First-principles data

## Y2PdPt4Si3 (P-4m2)
r2SCAN results
energy above hull: 90 meV/atom
cohesive energy: 5.96 eV/atom
states at Fermi level: 0.50 per eV per atom
unenhanced Sommerfeld coefficient: 11.8 mJ/(mol K²)
density: 10.84 g/cm³
formation energy with spin-orbit coupling: -1.033 eV/atom

## monoclinic Ti2V4Al3C3 (C2/c, No. 15)
r2SCAN results
energy above hull: 0.0 meV/atom
cohesive energy: 5.81 eV/atom
states at Fermi level: 0.42 per eV per atom
unenhanced Sommerfeld coefficient: 12.0 mJ/(mol K²)
density: 4.65 g/cm³

## MnCu5Al2 (P4/mmm)
r2SCAN results
energy above hull: 24 meV/atom
cohesive energy: 3.93 eV/atom
states at Fermi level: 0.26 per eV per atom
unenhanced Sommerfeld coefficient: 4.88 mJ/(mol K²)
density: 7.07 g/cm³

## ScZrCu (Fmmm)
r2SCAN results
energy above hull: 42 meV/atom
cohesive energy: 4.68 eV/atom
states at Fermi level: 0.47 per eV per atom
unenhanced Sommerfeld coefficient: 3.30 mJ/(mol K²)
density: 5.78 g/cm³

## hexagonal Zr3NiPt2Zn3 (P-62m, No. 189)
r2SCAN results
energy above hull: 9 meV/atom
cohesive energy: 4.92 eV/atom
states at Fermi level: 0.60 per eV per atom
unenhanced Sommerfeld coefficient: 12.78 mJ/(mol K²)
density: 10.1 g/cm³
formation energy with spin-orbit coupling: -0.752 eV/atom

## YIr3Ga2 (P6/mmm)
r2SCAN results
energy above hull: 17 meV/atom
cohesive energy: 5.90 eV/atom
states at Fermi level: 0.48 per eV per atom
unenhanced Sommerfeld coefficient: 6.78 mJ/(mol K²)
density: 13.08 g/cm³
formation energy with spin-orbit coupling: -0.697 eV/atom

## NdPdSb (P63/mmc)
r2SCAN results
remark: 4f levels left out
energy above hull: 37 meV/atom
states at Fermi level: 0.33 per eV per atom
unenhanced Sommerfeld coefficient: 2.31 mJ/(mol K²)
density: 8.44 g/cm³
formation energy with spin-orbit coupling: -1.185 eV/atom

## triclinic CuPt2F12 (P-1, No. 2)
r2SCAN+U+rVV10 results
energy above hull: 6 meV/atom
states at Fermi level: 0.49 per eV per atom
unenhanced Sommerfeld coefficient: 17.2 mJ/(mol K²)
density: 6.18 g/cm³
formation energy with spin-orbit coupling: -1.494 eV/atom